Computed values

* RuYF6 (R-3, No. 148): HSE06 calculated Eg 2.69 eV
* IrRuNi2 (I-4m2, No. 119): r²SCAN formation enthalpy 0.01 eV atom⁻¹
* Rb2AgNbS4 (Fddd), Nb on Ag's site, in the growth that favours it most: r²SCAN+rVV10 with HSE06 band edges formation energy in the +1 charge state with the Fermi level at the valence band maximum 1.22 eV, formation energy in the 0 charge state with the Fermi level at the valence band maximum 2.50 eV, formation energy in the -1 charge state with the Fermi level at the valence band maximum 5.41 eV, formation energy in the -2 charge state with the Fermi level at the valence band maximum 9.44 eV
* RbK2Mg2F7 (I4/mmm): r²SCAN average QTAIM charge of Rb 0.89 e, average QTAIM charge of K 0.89 e, average QTAIM charge of Mg 1.79 e, average QTAIM charge of F -0.89 e
* AlW2C (P63/mmc, No. 194): HSE06 formation enthalpy 0.03 eV atom⁻¹
* CsMn2V2O7Cl (Pma2): HSE06 calculated Eg 3.16 eV
* Cr5KSe8 (C2/m, No. 12): r²SCAN + spin-orbit coupling magnetocrystalline anisotropy constant 0.025 MJ/m³, magnetic anisotropy energy (MAE) 0.0095 meV per magnetic atom, magnetization due to electron spin 0.57 T
* Ge18As32S50 glass: r²SCAN+rVV10 (remark: a learned potential made the glass) specific heat capacity in the harmonic approximation at 500 K 0.452 J/g·K, specific heat capacity in the harmonic approximation at 600 K 0.457 J/g·K